Simulation summary

Ga2AlN3 [I-4m2]
functional: DFT-PBE
CBM effective mass: 0.21 mₑ

cubic K2NaRhF6 [Fm-3m]
functional: DFT-PBEsol
CBM effective mass: 1.80 mₑ

tetragonal LaTeCl [P4/nmm]
functional: DFT-r2SCAN
CBM effective mass: 0.42 mₑ

rhombohedral CaSnN2 [R-3m]
functional: GLLB-SC
CBM effective mass: 0.34 mₑ

alpha-Hg2MoO4
functional: r²SCAN+rVV10
CBM effective mass: 0.64 mₑ

InSb2S4I [C2/m]
functional: r²SCAN+rVV10
CBM effective mass: 0.43 mₑ

cubic InP [F-43m], under biaxial strain of +1.5% in the (001) plane
functional: DFT (LDA)
remark: doubtful: the gap is so narrow that the bands may be inverted
CBM effective mass: 0.03 mₑ
measured: unstrained InP (zincblende, F-43m): electron mass = 0.077 m_e (300 K)

trigonal SnZnO2 [P3m1]
functional: DFT-r2SCAN
CBM effective mass: 0.48 mₑ

hexagonal WS2 [P63/mmc]
functional: PBE+D3(BJ)
CBM effective mass: 0.50 mₑ

c-Hf3N4, carriers: electrons
functional: HSE06 with spin-orbit coupling where it matters
CBM effective mass: 0.41 mₑ

orthorhombic CsSnIClBr [Pmmm], (1+1) SL
functional: DFT-r2SCAN
CBM effective mass: 0.09 mₑ

tetragonal ordered PbMo0.5W0.5O4 [I-4]
functional: vdW-DF2
CBM effective mass: 1.27 mₑ

fluorite CdF2 [Fm-3m]
functional: GLLB-SC
CBM effective mass: 0.47 mₑ
measured: electron mass = 0.4 m_e

Sn2GeSe6, two-dimensional structure, both in-plane lattice constants changed by +3%
functional: DFT-PBE
CBM effective mass: 0.31 mₑ

calcite-type ScBO3 [R-3c]
functional: DFT-PBE
CBM effective mass: 1.55 mₑ

double perovskite La2FeCrO6 [R-3]
functional: r²SCAN+U
CBM effective mass: 4.42 mₑ

monoclinic ordered Si3I0.5Br0.5 [P2/m]
functional: r²SCAN+D4
CBM effective mass: 0.37 mₑ

wurtz-stannite Li2CdSnS4, +3.6% biaxial strain in (001), no Poisson relaxation
functional: DFT (LDA)
CBM effective mass: 0.24 mₑ

orthorhombic ordered YSc1.5In1.5N4 [Cmm2]
functional: DFT (LDA)
CBM effective mass: 0.25 mₑ

GaAl2P2As [P3m1], +1% biaxial strain in the (0001) plane
functional: GLLB-SC
CBM effective mass: 0.35 mₑ

spinel Mg2SiO4, uniaxial ε_[001] = +2.4%, ε⊥ = 0
functional: WC
CBM effective mass: 0.37 mₑ

tetragonal MnGeTe2 [I41/amd]
functional: r²SCAN+rVV10
CBM effective mass: 0.25 mₑ

monoclinic RbPb2Nb3O10 [Pc]
functional: DFT-r2SCAN
CBM effective mass: 0.64 mₑ

spinel CdAl2S4
functional: DFT-PBEsol
CBM effective mass: 0.34 mₑ